Computed values

compound; symmetry; case; functional; result
La4GeSb2; I-42d, tetragonal; 121Sb Mössbauer spectrum; r2SCAN+rVV10; "chemical isomer shift of antimony with respect to InSb 1.24 mm/s; quadrupolar coupling constant at the Sb nucleus -2.84 mm/s; V_zz(Sb) 6.48 ×10²¹ V/m²; η_Q(Sb) 0.91"
BaBi2Sb; P4/mmm, tetragonal; 121Sb Mössbauer spectrum; r2SCAN+rVV10; "chemical isomer shift of antimony with respect to InSb -2.54 mm/s; quadrupolar coupling constant at the Sb nucleus -12.65 mm/s; V_zz(Sb) 28.9 ×10²¹ V/m²; η_Q(Sb) 0.00"
BaSbP; P2_1/m, monoclinic; 121Sb Mössbauer spectrum; r2SCAN+rVV10; "chemical isomer shift of antimony with respect to InSb -1.29 mm/s; quadrupolar coupling constant at the Sb nucleus 16.84 mm/s; V_zz(Sb) -38.4 ×10²¹ V/m²; η_Q(Sb) 0.05"
Rb2USb3O12; R-3m, rhombohedral; 121Sb Mössbauer spectrum; r2SCAN; "chemical isomer shift of antimony with respect to InSb 8.74 mm/s; quadrupolar coupling constant at the Sb nucleus -1.92 mm/s; V_zz(Sb) 4.37 ×10²¹ V/m²; η_Q(Sb) 0.41"
Fr3Sb2Br9; P-3m1, trigonal; 121Sb Mössbauer spectrum; r2SCAN+rVV10; "chemical isomer shift of antimony with respect to InSb -8.63 mm/s; quadrupolar coupling constant at the Sb nucleus 1.80 mm/s; V_zz(Sb) -4.12 ×10²¹ V/m²; η_Q(Sb) 0.00"
Y6Ge2SbTe3; C2/m, monoclinic; 121Sb Mössbauer spectrum; r2SCAN+rVV10; "chemical isomer shift of antimony with respect to InSb 1.61 mm/s; quadrupolar coupling constant at the Sb nucleus -0.73 mm/s; V_zz(Sb) 1.67 ×10²¹ V/m²; η_Q(Sb) 0.56"
YCo4Sb2; P42/mnm; 121Sb Mössbauer spectrum; r2SCAN; "chemical isomer shift of antimony with respect to InSb 2.51 mm/s; quadrupolar coupling constant at the Sb nucleus -4.71 mm/s; V_zz(Sb) 10.8 ×10²¹ V/m²; η_Q(Sb) 0.74"
Rb3AcSb2Se6; C2/m, monoclinic; 121Sb Mössbauer spectrum; r2SCAN+rVV10; "chemical isomer shift of antimony with respect to InSb -8.37 mm/s; quadrupolar coupling constant at the Sb nucleus 0.56 mm/s; V_zz(Sb) -1.28 ×10²¹ V/m²; η_Q(Sb) 0.02"
Ti2Pt9Sb; P4/mmm, tetragonal; 121Sb Mössbauer spectrum; r2SCAN; "chemical isomer shift of antimony with respect to InSb 0.92 mm/s; quadrupolar coupling constant at the Sb nucleus -1.54 mm/s; V_zz(Sb) 3.51 ×10²¹ V/m²; η_Q(Sb) 0.00"
PtAu2Sn2Sb2; C2/m; 121Sb Mössbauer spectrum; r2SCAN; "chemical isomer shift of antimony with respect to InSb -1.17 mm/s; quadrupolar coupling constant at the Sb nucleus -3.46 mm/s; V_zz(Sb) 7.90 ×10²¹ V/m²; η_Q(Sb) 0.20"
Cs2AgSbCl6 double perovskite; -; 121Sb Mössbauer spectrum; r2SCAN+rVV10; "chemical isomer shift of antimony with respect to InSb -10.32 mm/s; quadrupolar coupling constant at the Sb nucleus 0.00 mm/s"
CsRb2AlSb2; Ibam, orthorhombic; 121Sb Mössbauer spectrum; r2SCAN+rVV10; "chemical isomer shift of antimony with respect to InSb 0.83 mm/s; quadrupolar coupling constant at the Sb nucleus 7.63 mm/s; V_zz(Sb) -17.4 ×10²¹ V/m²; η_Q(Sb) 0.39"
Sc3Cu3Sb4; I-43d, cubic; 121Sb Mössbauer spectrum; r2SCAN; "chemical isomer shift of antimony with respect to InSb 1.05 mm/s; quadrupolar coupling constant at the Sb nucleus 5.73 mm/s; V_zz(Sb) -13.1 ×10²¹ V/m²; η_Q(Sb) 0.00"
Y6Sb2AsSe3; C2/m, monoclinic; 121Sb Mössbauer spectrum; r2SCAN+rVV10; "chemical isomer shift of antimony with respect to InSb 1.69 mm/s; quadrupolar coupling constant at the Sb nucleus -0.76 mm/s; V_zz(Sb) 1.73 ×10²¹ V/m²; η_Q(Sb) 0.47"
LaNi2Sb2; C2/m, monoclinic; 121Sb Mössbauer spectrum; r2SCAN; "chemical isomer shift of antimony with respect to InSb 1.45 mm/s; quadrupolar coupling constant at the Sb nucleus -10.54 mm/s; V_zz(Sb) 24.0 ×10²¹ V/m²; η_Q(Sb) 0.05"
Bi3TiSbO9; P2_1, monoclinic; 121Sb Mössbauer spectrum; r2SCAN; "chemical isomer shift of antimony with respect to InSb 8.01 mm/s; quadrupolar coupling constant at the Sb nucleus 3.32 mm/s; V_zz(Sb) -7.58 ×10²¹ V/m²; η_Q(Sb) 0.37"
SrNi2SnSb; P4/nmm, tetragonal; 121Sb Mössbauer spectrum; r2SCAN; "chemical isomer shift of antimony with respect to InSb 1.80 mm/s; quadrupolar coupling constant at the Sb nucleus -1.32 mm/s; V_zz(Sb) 3.01 ×10²¹ V/m²; η_Q(Sb) 0.00"
CoBiSb; Pmn2_1, orthorhombic; 121Sb Mössbauer spectrum; r2SCAN; "chemical isomer shift of antimony with respect to InSb -0.34 mm/s; quadrupolar coupling constant at the Sb nucleus 8.57 mm/s; V_zz(Sb) -19.5 ×10²¹ V/m²; η_Q(Sb) 0.09"